{"compound": "a-In2O3-SiO2 (38.7 mol% SiO2, balance In2O3)", "method": "r²SCAN+rVV10", "remark": "a learned potential made the glass; this method failed its lab check; its conductivities tend to be low", "Allen-Feldman thermal conductivity at 300 K [W/(m K)]": 0.662, "thermal diffusivity at 300 K [mm²/s]": 0.281}
{"compound": "a-SnO2-GeO2-WO3-Al2O3 (28.7 mol% GeO2, 17.4 mol% WO3 and 2.6 mol% Al2O3, balance SnO2)", "method": "r²SCAN+rVV10", "remark": "a learned potential made the glass; this method failed its lab check; its conductivities tend to be low", "Allen-Feldman thermal conductivity at 300 K [W/(m K)]": 0.623, "thermal diffusivity at 300 K [mm²/s]": 0.279}